| Crystal | Symmetry | Method | Eb^exc of the direct-exciton ground state [eV] | E_opt (first bright exciton) [eV] |
|---|---|---|---|---|
| CrMgRbCl6 | No. 149 | HSE06+BSE | 3.823 | 2.933 |